DFT results

With r²SCAN, we obtain for Mg3Ca in Pm-3m (lattice parameters set to Mg3Y values) (remark: without LO-TO splitting) a top zone-centre optical mode of 251 cm⁻¹.
With SevenNet-l3i5 (machine-learned potential), we obtain for Mg2Sr in Fd-3m (remark: without LO-TO splitting) a top zone-centre optical mode of 201 cm⁻¹.
With r²SCAN, we obtain for TaNiGa in F-43m (remark: without LO-TO splitting) a top zone-centre optical mode of 274 cm⁻¹.
Calculations on NiAl5 in C2/m with GGA-PBEsol (remark: without LO-TO splitting) yield a top zone-centre optical mode of 393 cm⁻¹.
With MACE-MPA-0 (machine-learned potential), we obtain for La2PdCuGe2 in P-6m2 (at 3 GPa) (remark: without LO-TO splitting) a top zone-centre optical mode of 201 cm⁻¹.
Calculations on AuCuSn2 in P-3m1 with PET-OMAD-S (machine-learned potential) (remark: without LO-TO splitting) yield a top zone-centre optical mode of 235 cm⁻¹.
With PET-OMAD-S (machine-learned potential), we obtain for sodium thioarsenate in I-42m (remark: doubtful: it relaxed to a cell whose proportions differ from the given one's by over 8%; without LO-TO splitting) a top zone-centre optical mode of 402 cm⁻¹.
Calculations on Na3InO3 in P21/c with r²SCAN (remark: without LO-TO splitting) yield a top zone-centre optical mode of 692 cm⁻¹.
With r²SCAN, we obtain for La3CuO6 in P2/m (remark: without LO-TO splitting) a top zone-centre optical mode of 605 cm⁻¹.
Calculations on SrIr3Ga2 in P6/mmm with HSE (remark: without LO-TO splitting) yield a top zone-centre optical mode of 270 cm⁻¹.
Calculations on BaMgF6 in C2/m with r²SCAN (remark: without LO-TO splitting) yield a top zone-centre optical mode of 547 cm⁻¹.
Calculations on ordered Si0.25Ge0.75O2 in P-4 (ε_biax = +2.4% in the (001) plane) with HSE (remark: without LO-TO splitting) yield a top zone-centre optical mode of 1065 cm⁻¹.
With SevenNet-0 (machine-learned potential), we obtain for SrNiGeN in P4/nmm (remark: without LO-TO splitting) a top zone-centre optical mode of 640 cm⁻¹.
Calculations on Al4N3P in Cm (+2.25% shear deformation between [010] and [100]) with HSE (remark: without LO-TO splitting) yield a top zone-centre optical mode of 666 cm⁻¹.
Calculations on Ba2ErRuO6 in Fm-3m with r²SCAN (remark: without LO-TO splitting) yield a top zone-centre optical mode of 775 cm⁻¹.
With r2SCAN+U, we obtain for BaCaFe4O8 in P-31m (remark: without LO-TO splitting) a top zone-centre optical mode of 804 cm⁻¹.
With PET-OMat-S (machine-learned potential), we obtain for Sr2CdBiSb in Cmc21 (remark: without LO-TO splitting) a top zone-centre optical mode of 143 cm⁻¹.
With r2SCAN+U, we obtain for Sr4VMoO8 in C2/m (remark: without LO-TO splitting) a top zone-centre optical mode of 712 cm⁻¹.
Calculations on SnTeH2 in R-3m with rev-vdW-DF2 (remark: without LO-TO splitting) yield a top zone-centre optical mode of 1022 cm⁻¹.
With PET-OMat-S (machine-learned potential), we obtain for YZn4Ga in Cmmm (remark: without LO-TO splitting) a top zone-centre optical mode of 238 cm⁻¹.
With r²SCAN, we obtain for BaCuO4 in P-1 (remark: without LO-TO splitting) a top zone-centre optical mode of 1203 cm⁻¹.
With LDA, we obtain for Cu2CdSiSe2Te2 in C2 (remark: without LO-TO splitting) a top zone-centre optical mode of 385 cm⁻¹.
Calculations on BaPtSn2Si in I4mm with r²SCAN (remark: without LO-TO splitting) yield a top zone-centre optical mode of 314 cm⁻¹.
With r2SCAN+U, we obtain for CoInF6 in P-1 (remark: without LO-TO splitting) a top zone-centre optical mode of 609 cm⁻¹.